DFT results

[r2SCAN] Pb2O(SeO4) (C2/m): electron Frohlich coupling = 3.85, electron polaron binding = 131 meV, hole Frohlich coupling = 6.07, mean longitudinal polar phonon = 32 meV
[r2SCAN] Ba2NbO(PO4)2F (P21): electron Frohlich coupling = 7.33, hole Frohlich coupling = 9.70, mean longitudinal polar phonon = 55 meV
[r2SCAN] spinel Rh2MgO4: electron Frohlich coupling = 0.675, electron polaron binding = 50 meV, electron polaron mass = 0.75 m_e, hole Frohlich coupling = 1.52, hole polaron binding = 115 meV, hole polaron mass = 4.4 m_e
[r2SCAN] MgSn2F6 (P21/c): electron Frohlich coupling = 5.13, electron polaron binding = 214 meV, hole Frohlich coupling = 8.84, mean longitudinal polar phonon = 38 meV